bcc Fe [Im-3m]
functional: DFT-LDA
unit-cell volume (2 atoms): 20.93 Å³
volume per atom: 10.47 Å³

KMgCl<sub>2</sub>F [P4/mmm]
functional: r2SCAN meta-GGA
volume of the unit cell: 101.1 Å³
number of formula units Z: 1

Mo<sub>2</sub>RhIr [Pmmm]
functional: GAM
cell volume V: 59.29 Å³
number of atoms in the cell: 4
volume per atom: 14.82 Å³

Ba3Ti2SnO9 [Cmmm]
functional: MACE-MPA-0 (machine-learned potential)
unit cell volume: 407.2 Å³
number of formula units Z: 2

Fe<sub>2</sub>STe [P-6m2]
functional: SevenNet-l3i5 (machine-learned potential)
remark: doubtful: it relaxed to a cell whose proportions differ from the given one's by over 8%
cell volume V: 66.36 Å³
number of formula units Z: 1
volume per atom: 16.59 Å³

α-quartz silicon dioxide
functional: non-SCC DFTB (tight binding)
unit-cell volume (9 atoms): 110.7 Å³
volume per atom: 12.30 Å³

MgMnGe<sub>2</sub>N<sub>4</sub> [Cm]
functional: SevenNet-0 (machine-learned potential)
unit cell volume: 216.5 Å³
number of formula units Z: 2

Zr2NbSb [Ama2]
functional: r2SCAN meta-GGA
cell volume V (16 atoms): 332.7 Å³

ZnHfO<sub>3</sub> [R-3]
functional: r2SCAN meta-GGA
cell volume V (hexagonal axes): 346.4 Å³
number of atoms in the cell: 30
volume per atom: 11.55 Å³

manganese selenophosphate [R-3]
functional: revTPSS
remark: it relaxed far from the starting structure
volume of the unit cell (hexagonal axes, 30 atoms): 891.9 Å³

Ag<sub>3</sub>Al [Fm-3m]
functional: DFT-LDA
volume of the unit cell: 252.3 Å³
number of formula units Z: 4

Mn<sub>2</sub>CrMo<sub>2</sub>O<sub>12</sub> [Pbcn]
functional: r2SCAN meta-GGA
unit cell volume (Z = 4): 1051 Å³

Ti<sub>4</sub>AgAl<sub>5</sub> [P4/mmm]
functional: r2SCAN+rVV10
volume of the unit cell (10 atoms): 159.9 Å³

bismuth pyrostannate [C2/m]
functional: r2SCAN meta-GGA
cell volume (22 atoms): 381.7 Å³
volume per atom: 17.35 Å³

Y<sub>6</sub>FeBi<sub>2</sub> [P-62m]
functional: AM05
unit-cell volume (9 atoms): 243.1 Å³
volume per atom: 27.01 Å³

Sc2AuIn [P4/mmm]
functional: HSE06 hybrid DFT
volume of the conventional unit cell (4 atoms): 84.38 Å³